Computed values

1. YAl (space group #221): r2SCAN cell volume V 46.72 Å³, number of atoms in the cell 2, volume per atom 23.36 Å³
2. FeTa2Se4 (space group #12): r2SCAN cell volume V 274.8 Å³, number of formula units Z 2
3. AgBS2 (space group #15): PBEsol0 cell volume V (Z = 4) 311.7 Å³, volume per atom 19.48 Å³
4. Ta2VCo6Ni3 (space group R3m): r2SCAN (remark: doubtful) cell volume V (hexagonal axes) 416.9 Å³, number of atoms in the cell 36
5. AgNbO3 (space group Pbcm): PBEsol cell volume V 480.4 Å³, number of formula units Z 8, volume per atom 12.01 Å³
6. V2O(PO4) (space group I41/amd): r2SCAN+rVV10 cell volume V 356.2 Å³, number of formula units Z 4
7. CuIr3 (space group Pm-3m): r2SCAN cell volume V (4 atoms) 55.22 Å³
8. AgZn2GaTe4 (space group I-42m): PBEsol cell volume V 462.2 Å³, number of formula units Z 2
9. Ag2SbGaTe4 (space group #5): HSE06 cell volume V (Z = 2) 546.3 Å³
10. Ga3AlP3Sb (space group Pmm2): GFN1-xTB (tight binding) cell volume V (8 atoms) 188.5 Å³
11. Ca2Al2O5 (space group Ima2): rigid-ion Morse (force field) cell volume V 404.0 Å³, number of formula units Z 4
12. NbGa2 (space group #191): r2SCAN cell volume V (3 atoms) 47.91 Å³
13. dilithium tungstate(IV): r2SCAN cell volume V 287.8 Å³, number of formula units Z 4
14. Gd3O (space group #182): r2SCAN cell volume V (Z = 2) 192.5 Å³, volume per atom 24.06 Å³
15. Cr2TaMoC4 (space group #25): PBEsol cell volume V 75.58 Å³, number of atoms in the cell 8
16. BaGaBi (space group #156): SevenNet-0+D3(BJ) (machine-learned potential) (remark: doubtful: it relaxed to a cell whose proportions differ from the given one's by over 8%) cell volume V 99.67 Å³, number of atoms in the cell 3
17. C2H5F6N2As (space group P21/c): r2SCAN+D4 cell volume V (64 atoms) 650.1 Å³
18. C15 ZrV2 (space group #227): PBEsol cell volume V (24 atoms) 385.2 Å³
19. Rh6PtCu (space group C2/m): PBEsol cell volume V 215.6 Å³, number of formula units Z 2, volume per atom 13.47 Å³
20. Y3PbC (space group Pm-3m): r2SCAN cell volume V (5 atoms) 118.2 Å³
21. ZrTa5C6 (space group #12): PW91 cell volume V 275.7 Å³, number of atoms in the cell 24
22. Cs2Pb3Br8 (space group #12): r2SCAN+rVV10 cell volume V 1120 Å³, number of atoms in the cell 26
23. B14Se5 (space group #8): r2SCAN+rVV10 cell volume V 489.8 Å³, number of formula units Z 2, volume per atom 12.89 Å³
24. BaMg2S3 (space group #164): PET-OMat-S (machine-learned potential) cell volume V (6 atoms) 135.0 Å³, volume per atom 22.50 Å³